| Compound | Symmetry | Method | Result |
|---|---|---|---|
| TiNiAl4 | Amm2 | GGA-PBE | unit-cell volume (12 atoms) 176.6 Å³ |
| SnCdZnO3 | P-3m1 | GGA-PBEsol | unit-cell volume 152.8 Å³; number of atoms in the cell 12; volume per atom 12.73 Å³ |
| C | Fd-3m | DFT-LDA | unit-cell volume 44.08 Å³; number of atoms in the cell 8 |
| (NH4)2Te | Fm-3m | r²SCAN+D4 | unit-cell volume (44 atoms) 579.0 Å³ |